Within r2SCAN+rVV10, P-6m2 MoC(10-10) on F-43m InP(110) is found to have a minimum distance across the interface d_min of 1.82 Å and an interface dipole Δ of 1.12 eV.
a hexagonal Hf(0001)/tetragonal CdSiAs2(110) stack was studied in r2SCAN+rVV10, where its minimum distance across the interface d_min equals 2.60 Å and its interface dipole Δ equals 0.309 eV.
an orthorhombic Ti9Se2(100)/bixbyite Dy2O3(110) stack was studied in r2SCAN+rVV10, where its minimum distance across the interface d_min equals 1.82 Å and its interface dipole Δ equals 2.50 eV.
Within r2SCAN+rVV10, a cubic YSb(100)/tetragonal InGaSb2(001) [zincblende (100)] stack is found to have a minimum distance across the interface d_min of 3.09 Å and an interface dipole Δ of -0.24 eV.